Compound & Symmetry & Method & Free-carrier plasma frequency [eV] & RMS Fermi velocity [×10⁵ m/s] & ρ$_{0}$ × λ [×10⁻¹⁶ Ω m²] & Plasma frequency along the direction where it is lowest [eV] & Largest principal value of ω$_{p}$ [eV] & ρ$_{0λ}$ along the best axis [×10⁻¹⁶ Ω m²] \\
\hline
WP2 & Cmc21 & DFT-r2SCAN & 2.40 & 4.32 & 41.4 & 2.05 & 2.63 & 30.7 \\